isotropic Eliashberg theory in r2SCAN predicts that YMg2In3 [#47] (spin-orbit: if heavy) has a r2SCAN superconducting transition temperature from isotropic Eliashberg theory including any spin-orbit correction of 1.1 K.